Computed values

At the r2SCAN+rVV10 level, Rb2LiBP2 in C2/m, no. 12 shows a 4p orbital population per Rb atom (occupied states) of 6.0, a barycentre of the filled part of the Rb 4p band referenced to the valence band edge Ev of -11.50 eV, a 2p orbital population per B atom (occupied states) of 2.5, a 3p orbital population per P atom (occupied states) of 4.2 and a barycentre of the filled part of the P 3p band referenced to the valence band edge Ev of -1.90 eV.

At the r2SCAN+rVV10 level, Cs3PrPm2S6 in C2/m, no. 12 shows a splitting of the top two valence bands of 0.00 eV.

At the HSE level, AgTeSe in I4mm, no. 107 shows a calculated bandgap of 0.00 eV.

According to r²SCAN, stillwellite-type PrGeBO5 in P31, no. 144 (temp. 600 K) has a cubic anharmonic force as a percentage of the harmonic force at classical thermal displacements of 19, a four-phonon percentage of the total scattering rate of heat-carrying phonons of 14 and a coherence contribution to lattice thermal conductivity in percent of 33.

At the WC level, MgTiRhGa in F-43m, no. 216 shows a formation energy per atom of -0.53 eV/atom.

According to HSE, MgFeAl6Si2O12(BO3)2 in Pmc21, no. 26 has a calculated bandgap of 3.88 eV.

According to PET-OMat-S (machine-learned potential), ordered Ga2.5Al0.5N2As in P3m1, no. 156 has a lowest optical phonon frequency at Γ (imaginary shown as negative) of 43.46 1/cm.

At the HSE level, the vacancy-vacancy pair (VO–VO) in corundum (aluminium oxide) (remark: v_O–v_O(-4) may not be converged; the host may rearrange around v_O–v_O(-4)) shows a net spin moment at charge -4 of 0 μ_B.

According to r2SCAN+rVV10, Hf2PSe2 in R-3m has an elastic shear modulus of 33 GPa and a Young's modulus (Y) of 82 GPa.

At the r²SCAN level, LaScRhSi2 in I-4m2, no. 119 shows a σ_abs/V for a small spherical nanoparticle in water at λ = 400–700 nm of 13 μm²/μm³ and a σ_abs/V for a small spherical nanoparticle in water at λ = 700–1350 nm of 5.6 μm²/μm³.

At the HSE level, diffusion of interstitial Br in yttrium trifluoride (YF3) in Pnma, no. 62 (orthorhombic, 1- charge state) shows a migration barrier within the (1 0 0) plane of 1.05 eV.

According to AFQMC, SrSiSO6 in P312, no. 149 has a cohesive energy (E_coh) of 5.090 eV/atom.

According to r²SCAN, ScCoNiSi2 in I-4m2, no. 119 has a Bader partial charge averaged over Sc sites of 1.63 e, a Bader partial charge averaged over Co sites of -0.60 e, a Bader partial charge averaged over Ni sites of -0.68 e and a Bader partial charge averaged over Si sites of -0.17 e.

At the rev-vdW-DF2 level, Sn2PtS3Se3 in P3m1 (-0.8% biaxial strain in the (0001) plane) shows an E(ε) − E(0) of 1.286 meV/atom and a mean biaxial stress (tension positive) of -1.127 GPa.

According to r²SCAN, V3Fe4 in R-3, no. 148 has a log-log slope of magnetic moment versus volume of 1.94 and a K of 129 GPa.

At the r²SCAN level, the (011) surface of Sr2InIrO6 in P21/c (ending in half a plane of In over O) shows a local magnetic moment of the topmost Ir atoms of 0.99 μ_B.

According to HSE, negative charge carriers (e⁻) in terbium oxyhydroxide (TbO(OH)) in P21/m, no. 11 has a maximum power factor divided by relaxation time at 600 K with a Seebeck coefficient magnitude of at least 100 μV/K of 7.7 ×10¹⁰ W/(m K² s) and a maximum power factor divided by relaxation time at 900 K with a Seebeck coefficient magnitude of at least 100 μV/K of 14 ×10¹⁰ W/(m K² s).

At the HSE06+SOC level, free holes in CdGa4P4S in R3m, no. 160 shows a (PF/τ)_max (300 K) of 5.8 ×10¹⁰ W/(m K² s), a (PF/τ)_max (600 K) of 18 ×10¹⁰ W/(m K² s) and a (PF/τ)_max (900 K) of 36 ×10¹⁰ W/(m K² s).

According to HSE, Sn2C3Si3 in Cmm2, no. 35 has a lowest optical phonon frequency at Γ (imaginary shown as negative) of -147.8 1/cm.

According to r²SCAN, CrThO4(IO3)2 in P212121, no. 19 has a ⟨V_Bader⟩(Cr) of 7.2 Å^3, a ⟨V_Bader⟩(Th) of 16.8 Å^3, a ⟨V_Bader⟩(I) of 16.7 Å^3 and a ⟨V_Bader⟩(O) of 15.3 Å^3.

According to r2SCAN+rVV10, zinc aluminum telluride (ZnAl2Te4) in I-42m, no. 121 has an average volume per atom of 30.4 Å³/atom.

According to r2SCAN+U+rVV10, Rb2CrI2Cl2 in Cmce has an absolute difference between majority- and minority-spin VBM energies of 1.27 eV and an opposite-spin conduction band edge above the CBM of 2.19 eV.

Experimentally, unstrained Pt3In (Cu3Au type, Pm-3m) has a band gap of 0 eV (a metal, no gap). At the r2SCAN+SOC level, L12 Pt3In in Pm-3m, no. 221 (under uniaxial strain of +3.6% in the [001] direction) shows a calculated bandgap of 0.00 eV.

At the r²SCAN level, NbVPd6 in P4/mmm, no. 123 shows a net spin moment of 0.00 Bohr magnetons per atom.